Simulation summary

InSe(0001) [P6̄m2] with a LaMg₃(111) overlayer by r²SCAN+rVV10 → d_min (film–substrate) 2.45 Å
amorphous WO3, Ti on W's site by HSE06 (remark: this method failed its lab check; a learned potential made the glass) → σ of ε(0/-1) − E_VBM over sites 0.34 eV, σ of ε(-1/-2) − E_VBM over sites 0.46 eV, σ of ε(0/-2) − E_VBM over sites 0.34 eV
Zn₅Se₄S (R3m) by Boltzmann equation in r²SCAN+rVV10 → ratio of coherence conductivity κc to total lattice thermal conductivity κL at 300 K (BTE with the r2SCAN functional) 1.00 %, ratio of maximum to minimum directional lattice thermal conductivity at 300 K from the Boltzmann transport equation with the r2SCAN functional 1.16, smallest eigenvalue of the κL tensor at 300 K (r2SCAN-BTE) 13.68 W/(m·K), mean fractional phonon linewidth at T = 300 K from r²SCAN Boltzmann transport calculations 1.40 %, directionally averaged lattice thermal conductivity κL at 300 K from the r2SCAN phonon BTE 15.19 W/(m·K)
C₈HN₄O₂Rb (P2₁/c) by r²SCAN+rVV10 → distance to the convex hull 286 meV atom⁻¹, cohesive energy per atom 5.80 eV per atom, crystallographic density Dx 2.14 g/cm³